Simulation summary

## P63/mmc Ru(0001) on P-31m Ta2N(0001)
r2SCAN+rVV10 results
ideal work of separation (W_sep): 6.30 J m⁻²
shortest film–substrate distance: 2.49 Å
CPD: 0.292 eV

## Ti3Re2C4 in R-3m
DFT (r2SCAN) results
density: 9.74 g/cm3
decomposition energy (negative if stable): 70 meV/atom
cohesion energy: 7.23 eV per atom
density of states at the Fermi level: 0.26 per eV per atom

## Y3CuO6 in P-1, no. 2, O interstitial (O_i)
hybrid DFT (HSE06) results
remark: further charges may be stable
(0/2-) charge transition level above the VBM: 2.02 eV
(0/2-) charge transition level below the CBM: 0.24 eV

## MoRh2Al in P4/mmm
DFT (PBEsol) results
remark: doubtful: the average over energy may be far from the value at the Fermi level itself, and can even change the other way
electronic density of states near the Fermi level (within about 0.2 eV): 0.378 states/eV per atom
Fermi-surface average of vF: 5.257 10⁵ m/s

## TbIrSi in Pnma, no. 62
DFT (r2SCAN) results
bulk modulus: 151 GPa

## LaZr3 in P4/mmm, no. 123
DFT (r2SCAN) results
hyperbolic bandwidth: 0.00 eV
average interband ε₂ between 800 and 2500 nm: 49

## Mg2TiO4 in P4122, at 300 K
DFT (r2SCAN) results
lattice heat conductivity: 13 W m-1 K-1
isotope-pure lattice thermal conductivity (LTC): 13 W m-1 K-1
polycrystalline lattice thermal conductivity (100 nm grain size): 6.5 W m-1 K-1
phonon thermal diffusivity: 4.5 mm²/s
constant-volume volumetric heat capacity ρc_v: 2.82 MJ/(m³ K)
mode-heat-capacity-weighted average anharmonic linewidth as a percentage of frequency: 1.7

## Ca2Ti3O8 in C2/m
GW (G0W0 from r2SCAN) results
computed band gap: 4.96 eV

## CaAg2GaS4 in I-42m, no. 121
hybrid DFT (HSE06) results
electronic density of states near the Fermi level (within about 0.2 eV): 0.246 states/eV per atom

## Ti6BP2(10-10) surface in P-62m, no. 189, 22.6 Å thick film
r2SCAN-L results
remark: doubtful: it includes the strain energy of another functional's geometry
γ_surf: 2.23 J m⁻²

## P4/nmm WO3(001) on Fm-3m Cs2TeBr6(100)
r2SCAN+rVV10 results
ideal work of separation (W_sep): 0.163 J m⁻²
shortest film–substrate distance: 3.13 Å
potential step due to the interface dipole: 0.853 eV

## Th3P4-type La3Te4
r2SCAN+rVV10 results
phonon free energy Fph(50 K): 16 meV/atom
phonon free energy Fph(100 K): 8 meV/atom
phonon free energy Fph(200 K): -23 meV/atom
phonon free energy Fph(298 K): -66 meV/atom
phonon free energy Fph(600 K): -242 meV/atom
phonon free energy Fph(1000 K): -536 meV/atom

## GaAl2P3 in P63mc, no. 186
hybrid DFT (HSE06) results
computed minimum direct energy gap: 2.777 eV

## Nb6VAl in Cmmm, no. 65
DFT (r2SCAN) results
V atomic magnetic moment μ(V): 1.07 Bohr magnetons

## MgIn2 in I4/mmm, neutral Mg-on-In antisite, 27-atom cell
DFT (PBEsol) results
electronic density of states near the Fermi level (within about 0.4 eV): 0.432 states/eV per atom

## CaRh2O4 in Fd-3m, no. 227
r2SCAN + SOC results
remark: The undoped crystal's own electrons and holes change the coefficient by 10 μV/K or more up to 10¹⁸ per cm³ at 900 K, and the second set's often at heavier doping and lower temperature too. Those values hang on the gap, and on giving electrons and holes the same relaxation time. r2SCAN usually makes a gap too narrow. HSE06 gives these bands a gap of 3.12 eV
S_undoped(900 K): -690 μV K⁻¹